[r2SCAN+U+rVV10] FeI4Mn in P-42c: unit cell volume (12 atoms) = 455.8 Å³, volume per atom = 37.98 Å³
[DFT (PBEsol)] SeTeZn2 in Pmn21: volume of the conventional unit cell = 199.5 Å³, number of formula units Z = 2